Na3Mg2NpSe6 (space group C2/m)
functional: r2SCAN
cohesive energy of the solid: 3.61 eV/atom
density: 4.84 g cm⁻³
formation energy with SOC: -1.434 eV/atom

CaLaAu (space group I4mm)
functional: r2SCAN
cohesive energy of the solid: 3.70 eV/atom
density: 6.70 g cm⁻³
formation energy with SOC: -0.563 eV/atom

Ba2CuIr3O12 (space group C2/m)
functional: r2SCAN
cohesive energy of the solid: 4.83 eV/atom
density: 7.62 g cm⁻³

Li2LaNpTe4 (space group P2/m)
functional: r2SCAN+rVV10
cohesive energy of the solid: 4.24 eV/atom
density: 6.08 g cm⁻³
formation energy with SOC: -1.407 eV/atom